First-principles data

## Ba<sub>3</sub>Cu<sub>2</sub>Mg<sub>2</sub>P<sub>4</sub> [#164], conduction-band electrons
r2SCAN + spin-orbit coupling results
remark: The undoped crystal's own electrons and holes change the coefficient by 10 μV/K or more up to 10¹⁸ per cm³ at 300 K, up to 10¹⁹ at 600 K and up to 10²⁰ at 900 K, and the second set's often at heavier doping and lower temperature too. Those values, of which some even have their sign reversed, hang on the gap, and on giving electrons and holes the same relaxation time. r2SCAN usually makes a gap too narrow. HSE06 gives these bands a gap of 0.72 eV
Seebeck coefficient S at T = 900 K and doping concentration 1e+18 cm⁻³: 46 μV/K
Seebeck coefficient S at T = 900 K and doping concentration 1e+20 cm⁻³: -208 μV/K
Seebeck coefficient S at T = 900 K and doping concentration 1e+21 cm⁻³: -130 μV/K